DFT results

Cu2ZnO3 [Pmmn]
functional: r2SCAN
electron mass (along a): 1.6 m_e
electron mass (along b): 8.6 m_e
electron mass (along c): 22 m_e

monoclinic WO2 [P21/c]
functional: r²SCAN+U
electron mass (along b): 0.69 m_e
electron mass (at 12° from the normal to the ab plane): 2.6 m_e
electron mass (at 12° from a): 11 m_e

orthorhombic BaLaAuSe2S [Cmcm]
functional: r²SCAN+rVV10
electron mass (along a): 0.57 m_e
electron mass (along c): 1.1 m_e
electron mass (along b): 1.1 m_e

trigonal LiSrInF6 [P312]
functional: r2SCAN
electron mass (in the ab plane): 0.64 m_e
electron mass (along c): 0.65 m_e

monoclinic MnNb3O6 [C2/m]
functional: r²SCAN+U
electron mass (at 16° from a): 1.2 m_e
electron mass (along b): 3.7 m_e
electron mass (at 16° from the normal to the ab plane): 6.6 m_e

orthorhombic K2SnO2 [P212121]
functional: r2SCAN
electron mass (along b): 1.3 m_e
electron mass (along a): 1.4 m_e
electron mass (along c): 6.3 m_e

monoclinic FePTe [P21/c]
functional: r2SCAN
electron mass (at 7° from [10−1]): 1.4 m_e
electron mass (along b): 1.9 m_e
electron mass (at 7° from [101]): 2.3 m_e

beta-Nb3Cl8 [R-3m]
functional: r²SCAN+rVV10
electron mass (in the ab plane): 5.0 m_e